Simulation summary

| compound | space group | case | lab value | functional | remark | result |
|---|---|---|---|---|---|---|
| V5Ru3 | P4/mmm | +2.25% biaxial strain in the (001) plane | - | PET-OMat-S (machine-learned potential) | - | energy difference ΔE with respect to the unstrained lattice 16.60 meV/atom; mean in-plane stress (negative in compression) 8.631 GPa |
| BaZn4Sn3 | P4/mmm | - | - | r2SCAN | - | magnitude of the Zn quadrupole coupling constant 6.36 MHz; highest nuclear quadrupole resonance frequency of zinc 1.82 MHz |
| ordered InAs0.75P0.25 | Pmm2 | negative charge carriers (e⁻) | - | r2SCAN with spin–orbit coupling | The undoped crystal's own electrons and holes change the coefficient by 10 μV/K or more up to 10¹⁸ per cm³ at 900 K, and the second set's often at heavier doping and lower temperature too. Those values hang on the gap, and on giving electrons and holes the same relaxation time. r2SCAN usually makes a gap too narrow. HSE06 gives these bands a gap of 0.59 eV | peak relaxation-time-normalized power factor at 900 K with S at least 100 μV K⁻¹ in absolute value 3.4 ×10¹⁰ W/(m K² s) |
| In2SnGeS4 | P2/m | - | - | PBEsol | - | mean density of states in a window of roughly ±0.2 eV centred on E_F 0.413 states/eV per atom |
| K2MgNp2Se6 | C2/m | - | - | r2SCAN+rVV10 | - | hole effective mass along [100] 2.7 m₀; hole effective mass along [010] 2.7 m₀ |
| InTeSe | P21/c | - | - | r2SCAN+rVV10 | - | B_0 20 GPa |
| Sc4S3 | Cmmm | - | - | r2SCAN | - | energy width ΔE of the hyperbolic window 0.00 eV; average interband ε₂ between 800 and 2500 nm 32 |
| Tc in Cu at 600 K | - | - | - | r2SCAN | - | free energy change per solute atom on segregation from the bulk to grain boundaries -0.296 eV; E_seg at the most stable site -0.410 eV; solute misfit volume 4.33 Å^3 |
| Ni4N | Pm-3m | +2.4% biaxial strain in the (001) plane, other dimensions held | - | PBEsol | - | softest optical mode frequency at q = 0 (negative if unstable) 117.6 cm⁻¹ |
| La4CoCl5 (010) surface | C2/m | 8.7 Å film | - | PBEsol | - | VBM depth below vacuum 2.36 eV |
| BaLa2ZnS5 | I4/mcm | F_S, site 4c at 0 0 0, in the growth that favours it most | - | r2SCAN with HSE06 band edges | - | midgap formation energy 0.13 eV |
| FeSi2 | Cmce | Be substituting for Si (site 1 of 2), 3.12% Be | undoped FeSi2 (Cmce): band gap = 0.88 eV (thermal gap extrapolated to 0 K, intrinsic range, resistivity vs temperature) | HSE06 | doubtful: the moment doesn't fit the electron count, so bands are partly filled on this k-mesh | calculated widest DOS gap near the Fermi level E_F 0.976 eV; calculated energy gap between occupied and unoccupied states 0.000 eV; net spin magnetic moment per cell 1.252 μB; largest single-site spin moment (m_max) 1.759 μB |